Calculated properties

Na2MgSi5O12 in P2/c, n-type conduction | r2SCAN+SOC | Seebeck coefficient S at T = 300 K and doping concentration 1e+18 cm⁻³ -390 μV K⁻¹ | Seebeck coefficient S at T = 300 K and doping concentration 1e+19 cm⁻³ -200 μV K⁻¹ | Seebeck coefficient S at T = 300 K and doping concentration 1e+20 cm⁻³ -60 μV K⁻¹
Sr3Al3N5 in P-1, p-type conduction | r2SCAN+SOC | Seebeck coefficient S at T = 300 K and doping concentration 1e+18 cm⁻³ 680 μV K⁻¹ | Seebeck coefficient S at T = 300 K and doping concentration 1e+19 cm⁻³ 482 μV K⁻¹ | Seebeck coefficient S at T = 300 K and doping concentration 1e+20 cm⁻³ 285 μV K⁻¹ | Seebeck coefficient S at T = 300 K and doping concentration 1e+21 cm⁻³ 94 μV K⁻¹
CdIn2GeN4 in I-42m, p-type conduction | r2SCAN+SOC (remark: The undoped crystal's own electrons and holes change the coefficient by 10 μV/K or more up to 10¹⁹ per cm³ at 600 K and up to 10²⁰ at 900 K, and the second set's often at heavier doping and lower temperature too. Those values, of which some even have their sign reversed, hang on the gap, and on giving electrons and holes the same relaxation time. r2SCAN usually makes a gap too narrow. HSE06 gives these bands a gap of 1.16 eV) | Seebeck coefficient S at T = 300 K and doping concentration 1e+18 cm⁻³ 626 μV K⁻¹ | Seebeck coefficient S at T = 300 K and doping concentration 1e+19 cm⁻³ 434 μV K⁻¹ | Seebeck coefficient S at T = 300 K and doping concentration 1e+20 cm⁻³ 274 μV K⁻¹ | Seebeck coefficient S at T = 300 K and doping concentration 1e+21 cm⁻³ 143 μV K⁻¹
KTlCl4 in I4_1/a, p-type conduction | r2SCAN+SOC (remark: The holes are so heavy that they may hop rather than move in bands, which the calculation assumes) | Seebeck coefficient S at T = 300 K and doping concentration 1e+18 cm⁻³ 756 μV K⁻¹ | Seebeck coefficient S at T = 300 K and doping concentration 1e+19 cm⁻³ 557 μV K⁻¹ | Seebeck coefficient S at T = 300 K and doping concentration 1e+20 cm⁻³ 360 μV K⁻¹ | Seebeck coefficient S at T = 300 K and doping concentration 1e+21 cm⁻³ 167 μV K⁻¹
pyrite PtP2, p-type conduction | HSE06+SOC | Seebeck coefficient S at T = 300 K and doping concentration 1e+18 cm⁻³ 533 μV K⁻¹ | Seebeck coefficient S at T = 300 K and doping concentration 1e+19 cm⁻³ 336 μV K⁻¹ | Seebeck coefficient S at T = 300 K and doping concentration 1e+20 cm⁻³ 153 μV K⁻¹ | Seebeck coefficient S at T = 300 K and doping concentration 1e+21 cm⁻³ 42 μV K⁻¹
rock-salt LaP in Fm-3m, n-type conduction | r2SCAN+SOC (remark: The undoped crystal's own electrons and holes change the coefficient by 10 μV/K or more up to 10¹⁹ per cm³ at 300 K, up to 10¹⁹ at 600 K and up to 10²⁰ at 900 K, and the second set's often at heavier doping and lower temperature too. Those values hang on the gap, and on giving electrons and holes the same relaxation time. r2SCAN usually makes a gap too narrow. HSE06 gives these bands a gap of 0.07 eV) | Seebeck coefficient S at T = 300 K and doping concentration 1e+18 cm⁻³ -130 μV K⁻¹ | Seebeck coefficient S at T = 300 K and doping concentration 1e+19 cm⁻³ -172 μV K⁻¹ | Seebeck coefficient S at T = 300 K and doping concentration 1e+20 cm⁻³ -70 μV K⁻¹ | Seebeck coefficient S at T = 300 K and doping concentration 1e+21 cm⁻³ -22 μV K⁻¹
K4ZnP2 in R-3m, n-type conduction | r2SCAN+SOC | Seebeck coefficient S at T = 300 K and doping concentration 1e+18 cm⁻³ -340 μV K⁻¹ | Seebeck coefficient S at T = 300 K and doping concentration 1e+19 cm⁻³ -158 μV K⁻¹ | Seebeck coefficient S at T = 300 K and doping concentration 1e+20 cm⁻³ -44 μV K⁻¹
Dy2O2Te in I4/mmm, electrons | hybrid DFT (HSE06) | Seebeck coefficient S at T = 300 K and doping concentration 1e+18 cm⁻³ -618 μV K⁻¹ | Seebeck coefficient S at T = 300 K and doping concentration 1e+19 cm⁻³ -420 μV K⁻¹ | Seebeck coefficient S at T = 300 K and doping concentration 1e+20 cm⁻³ -222 μV K⁻¹ | Seebeck coefficient S at T = 300 K and doping concentration 1e+21 cm⁻³ -46 μV K⁻¹
ordered Ba0.5Sr0.5AgAs in P-3m1, n-type conduction | r2SCAN+SOC (remark: The undoped crystal's own electrons and holes change the coefficient by 10 μV/K or more up to 10¹⁹ per cm³ at 600 K and up to 10¹⁹ at 900 K, and the second set's often at heavier doping and lower temperature too. Those values, of which some even have their sign reversed, hang on the gap, and on giving electrons and holes the same relaxation time. r2SCAN usually makes a gap too narrow. HSE06 gives these bands a gap of 0.52 eV) | Seebeck coefficient S at T = 300 K and doping concentration 1e+18 cm⁻³ -236 μV K⁻¹ | Seebeck coefficient S at T = 300 K and doping concentration 1e+19 cm⁻³ -182 μV K⁻¹ | Seebeck coefficient S at T = 300 K and doping concentration 1e+20 cm⁻³ -158 μV K⁻¹ | Seebeck coefficient S at T = 300 K and doping concentration 1e+21 cm⁻³ -52 μV K⁻¹
PN2H in P2_12_12_1, p-type conduction | HSE06+SOC | Seebeck coefficient S at T = 300 K and doping concentration 1e+18 cm⁻³ 538 μV K⁻¹ | Seebeck coefficient S at T = 300 K and doping concentration 1e+19 cm⁻³ 341 μV K⁻¹ | Seebeck coefficient S at T = 300 K and doping concentration 1e+20 cm⁻³ 158 μV K⁻¹ | Seebeck coefficient S at T = 300 K and doping concentration 1e+21 cm⁻³ 45 μV K⁻¹
AgIn3P2Te2 in P-4m2, p-type conduction | r2SCAN+SOC (remark: The undoped crystal's own electrons and holes change the coefficient by 10 μV/K or more up to 10¹⁹ per cm³ at 600 K and up to 10²⁰ at 900 K, and the second set's often at heavier doping and lower temperature too. Those values, of which some even have their sign reversed, hang on the gap, and on giving electrons and holes the same relaxation time. r2SCAN usually makes a gap too narrow. HSE06 gives these bands a gap of 0.60 eV) | Seebeck coefficient S at T = 300 K and doping concentration 1e+18 cm⁻³ 391 μV K⁻¹ | Seebeck coefficient S at T = 300 K and doping concentration 1e+19 cm⁻³ 242 μV K⁻¹ | Seebeck coefficient S at T = 300 K and doping concentration 1e+20 cm⁻³ 180 μV K⁻¹ | Seebeck coefficient S at T = 300 K and doping concentration 1e+21 cm⁻³ 80 μV K⁻¹
AgBi2Se3Cl in P21/m, electrons | r2SCAN+SOC (remark: The undoped crystal's own electrons and holes change the coefficient by 10 μV/K or more up to 10¹⁸ per cm³ at 600 K and up to 10¹⁹ at 900 K, and the second set's often at heavier doping and lower temperature too. Those values, of which some even have their sign reversed, hang on the gap, and on giving electrons and holes the same relaxation time. r2SCAN usually makes a gap too narrow. HSE06 gives these bands a gap of 0.81 eV) | Seebeck coefficient S at T = 300 K and doping concentration 1e+18 cm⁻³ -394 μV K⁻¹ | Seebeck coefficient S at T = 300 K and doping concentration 1e+19 cm⁻³ -209 μV K⁻¹ | Seebeck coefficient S at T = 300 K and doping concentration 1e+20 cm⁻³ -106 μV K⁻¹ | Seebeck coefficient S at T = 300 K and doping concentration 1e+21 cm⁻³ -23 μV K⁻¹